First-principles data

SrLi2K2F7 in C2/m, monoclinic was studied in r2SCAN, where its Vzz(K) equals -0.40 ×10²¹ V/m², its asymmetry parameter η of the K EFG tensor equals 0.57, its magnitude of the K quadrupole coupling constant equals 0.585 MHz, its highest-frequency K NQR line equals 0.308 MHz, its Vzz(Li) equals 0.073 ×10²¹ V/m² and its asymmetry parameter η of the Li EFG tensor equals 0.34.
ZnInAlTe4 in I-4 was studied in r2SCAN+rVV10, where its Vzz(Zn) equals 0.52 ×10²¹ V/m², its asymmetry parameter η of the Zn EFG tensor equals 0.00, its magnitude of the Zn quadrupole coupling constant equals 1.55 MHz, its highest-frequency Zn NQR line equals 0.464 MHz, its Vzz(In) equals -0.35 ×10²¹ V/m² and its asymmetry parameter η of the In EFG tensor equals 0.00.